Calculated properties

Q: What does DFT-r2SCAN give for Cr2GeN (R-3m)?
A: The Cr 3d projected DOS at the Fermi level (states/eV per Cr atom) is 0.75, the Ge 4s projected DOS at the Fermi level (states/eV per Ge atom) is 0.046, the Ge 4p projected DOS at the Fermi level (states/eV per Ge atom) is 0.22 and the N 2p projected DOS at the Fermi level (states/eV per N atom) is 0.097.

Q: What does DFT-r2SCAN give for HfRhIrCu (Pmmm)?
A: The shear modulus is 96.5 GPa, the E-modulus is 253 GPa, the Poisson coefficient is 0.31, the crystallographic density D_x is 15.2 g/cm³, the bulk modulus −V(∂P/∂V) is 226 GPa and the elastic anisotropy (universal index) is 0.58.

Q: What does DFT-r2SCAN give for CuGaAl4Se8 (P-42m)?
A: The effective longitudinal optical phonon frequency is 36 meV.

Task: estimate the r2SCAN + SOC result for holes in CaAs3 (P-1) (remark: The undoped crystal's own electrons and holes change the coefficient by 10 μV/K or more up to 10¹⁹ per cm³ at 300 K, up to 10²⁰ at 600 K and up to 10²⁰ at 900 K, and the second set's often at heavier doping and lower temperature too. Those values, of which some even have their sign reversed, hang on the overlap, and on giving electrons and holes the same relaxation time. r2SCAN can close a real gap).
Answer: S (900 K, doping 1e+18 cm⁻³) -18 μV/K, S (900 K, doping 1e+19 cm⁻³) -7 μV/K, S (900 K, doping 1e+20 cm⁻³) 83 μV/K and S (900 K, doping 1e+21 cm⁻³) 83 μV/K

Task: estimate the r2SCAN+rVV10 shifted to the HSE06 gap result for C4H14Na2O9S4 (Pc).
Answer: long-wavelength index of refraction 1.63, high-frequency dielectric constant ε_∞ 2.65, real part of the complex refractive index at 589 nm 1.64, optical anisotropy Δn in the long-wavelength limit 0.062, Δn at 589 nm 0.068 and Abbe number 52

Q: What does r2SCAN+rVV10 give for the Rh(111)–KCl(110) (rock salt structure) interface (remark: this method failed a lab check: a work of adhesion's change between two substrates)?
A: The ideal work of separation (W_sep) is 0.58 J/m^2, the effective work of adhesion min(W_sep, 2γ_metal) is 0.58 J/m^2 and the wetting angle is 142 degrees.

Q: What does DFT-r2SCAN give for Tm6Ni2Sn (Immm)?
A: The Fermi-level density of states is 0.73 per eV per atom.

Task: estimate the r2SCAN+rVV10 result for a-C:H (54 at.% C and 46 at.% H, 2.159 g/cc) (remark: a learned potential made the glass).
Answer: E-modulus 240.886 GPa, average coordination number Z 3.641, avg. bond length 1.491 Å, formation energy 0.165 eV per atom and pressure (−Tr(σ)/3) 21.295 GPa